Simulation summary

compound, space group, case, theory, remark, result, lab value
Ba3MgTa2O9, P-3m1, -, r2SCAN, -, energy above hull 0.0 meV/atom; cohesive energy 6.60 eV/atom; density 7.61 g/cm³; formation energy with spin-orbit coupling -3.309 eV/atom, "density 7.637 g/cm³ (hexagonal perovskite, ceramic, X-ray density)"
CaFeTi2N4, "Cmcm, orthorhombic", -, r2SCAN, -, net moment 0.00 μB/atom, -
Tb3NS3, "Pnma, orthorhombic", at 600 kelvin, r2SCAN, -, lattice thermal conductivity within one 100 nm grain (a) 0.82 W/(m K); lattice thermal conductivity within one 100 nm grain (b) 2.0 W/(m K); lattice thermal conductivity within one 100 nm grain (c) 0.66 W/(m K), -
Rh2CoAl3, "P4/mmm, tetragonal", "neutral Co monovacancy (V_Co), 24-atom simulation cell", r2SCAN, -, mean outward shift of the defect site's first shell of neighbours -0.036 Å; largest shift of a host atom 0.038 Å, -
C6H12N2O3, "P-1, triclinic", -, r²SCAN+rVV10, -, mean Bader basin volume (C) 7.3 Å³; mean Bader basin volume (H) 4.9 Å³; mean Bader basin volume (O) 17.9 Å³; mean Bader basin volume (N) 13.6 Å³, -
orthorhombic Pd2B(010)/rhombohedral BaTiO3(11-20) interface, -, -, r²SCAN+rVV10 with HSE06 band edges, this method failed a lab check: a barrier's change between two metals on one substrate, electron barrier 0.23 eV; hole barrier 3.44 eV, -
Cs2Ac2ZrSe6, "C2/m, monoclinic", "Cs monovacancy (V_Cs), in the growth regime where the defect forms most readily", r²SCAN+rVV10 with HSE06 band edges, further charges may be stable, formation energy with Fermi level at valence band top (charge +1) 1.27 eV; formation energy with Fermi level at valence band top (charge 0) 1.52 eV; formation energy with Fermi level at valence band top (charge -1) 2.06 eV, -
Ag2SnTe2Se, "Cmc21, orthorhombic", "Sn-on-Ag antisite defect (Sn_Ag), in the growth regime where the defect forms most readily", r²SCAN+rVV10 with HSE06 band edges, further charges may be stable, formation energy with Fermi level in mid gap 0.84 eV, -
Mg2CoSn, "P63/mmc, hexagonal", -, PBEsol+DMFT, -, largest lasting moment of a d shell in the paramagnet 0.202 μB; largest instantaneous moment of a d shell 1.323 μB; mass enhancement of the quasiparticles 1.373, -
Zn(HSO4)2, "P21/c, monoclinic", -, r2SCAN, -, "electrons per atom (filled shells, Zn 3d) 10; band centre from the valence band top (filled shells, Zn 3d) -3.69 eV; electrons per atom (filled shells, H 1s) 0.4; band centre from the valence band top (filled shells, H 1s) -8.42 eV; electrons per atom (filled shells, S 3p) 1.3; band centre from the valence band top (filled shells, S 3p) -6.43 eV", -
PdSO4, "C2/c, monoclinic", "O monovacancy (V_O), Wyckoff site 8f, x = 0.17, y = 0.06, z = 0.79, optimal growth conditions for forming this defect", r²SCAN with HSE06 band edges, further charges may be stable, formation energy with Fermi level at valence band top (charge 0) 0.74 eV, -
Ti2MoSi2, "C2/m, monoclinic", -, r²SCAN+SOC, -, energy of formation -0.34 eV/atom, -
AlIn4Sb3As2, "R3m, rhombohedral", -, PET-OMat-S (machine-learned potential), -, lowest optical phonon at the zone centre (negative if imaginary) 25.24 cm⁻¹, -
MgCoF4, I-42m, -, r²SCAN+U, -, hole mass (in the ab plane) 17 m_e, -
Sr3Sc4O9, "R3, rhombohedral", Sc-site Mg (Mg_Sc), "the study of a defect (r²SCAN, against HSE06's band edges, with one trapped carrier's self-interaction removed)", -, "defect's formation energy in mid-gap, under the growth that favours it -0.61 eV", -
Ti2VAu, P4/mmm, "Ni substituting for Au, 1 in 8", HISS, -, density of states within about 0.4 eV of the Fermi level 0.732 states/eV per atom, -